Formula, Space group, Case, Method, Remark, Result
EuFe2As2, "I4/mmm, no. 139", -, DFT (r2SCAN), -, mean on-site interatomic force constant (IFC) for Eu 52 N/m; mean on-site interatomic force constant (IFC) for Fe 136 N/m; mean on-site interatomic force constant (IFC) for As 137 N/m
In3Ga3Al2N8, "R3m, no. 160", -, DFT (r2SCAN), without LO-TO splitting, top zone-centre optical mode 821 cm^-1
Sr3In2P4, Pnnm, -, r²SCAN + SOC, "The undoped crystal's own electrons and holes change the coefficient by 10 μV/K or more up to 10¹⁸ per cm³ at 900 K, and the second set's often at heavier doping and lower temperature too. Those values hang on the gap, and on giving electrons and holes the same relaxation time. r2SCAN usually makes a gap too narrow. HSE06 gives these bands a gap of 1.33 eV", undoped electrical conductivity over relaxation time at 600 K 0.00020 ×10¹⁸ per Ω m s; undoped electrical conductivity over relaxation time at 900 K 0.011 ×10¹⁸ per Ω m s
La2W2O9, "P-1, no. 2", "vanadium substitutional on W, 2i position, fractional coordinates 0.34, 0.35, 0.8", r²SCAN with HSE06 band edges, -, ε(+/-) − Ev 1.50 eV; Ec − ε(+/-) 2.99 eV; ε(-/2-) − Ev 3.60 eV; Ec − ε(-/2-) 0.89 eV
SnMoO4, "I41md, no. 109", "W substitutional on Mo, 1 out of 4", DFT (r2SCAN), not the ground state; doubtful, ΔE_sub -0.05 eV
Mn2FeS3, P4/nmm, "double counting: following, bands: pbesol, kelvin: 600", PBEsol+DMFT at 600 K, -, relative DMFT spectral weight of the magnetic ions at the poorer gap edge (taken as 0 for no gap or a gap set by a wide band) 0.00 %
B13C2, R-3m, -, DFT (r2SCAN), "metallic, and in good metals electrons carry most of the heat", electronic thermal conductivity from the Wiedemann–Franz law at 300 K 16 W/m-K; Pugh ratio (K/G) 1.40; vl 13.5 km/s; shear wave velocity 8.19 km/s; mean sound speed 9.05 km/s; Debye temp. 1381 K; minimal lattice thermal conductivity (k_min) 4.4 W/m-K
Zn3GaAlSe6, "R3, no. 146", Mg substitutional on Ga, r²SCAN with HSE06 band edges, further charges may be stable, zero-phonon line energy E_ZPL for capture of an electron by the defect with charge 0 2.02 eV; Franck-Condon shift dFC for capture of an electron by a center of charge 0 0.44 eV; mean energy of the phonons coupled to electron capture by a center of charge 0 21 meV; lower bound on the Huang–Rhys factor S for electron capture in charge state 0 21.0; classical nonradiative multiphonon (NMP) barrier for electron capture in charge state 0 1.42 eV; emission peak energy for radiative electron capture in charge state 0 1.58 eV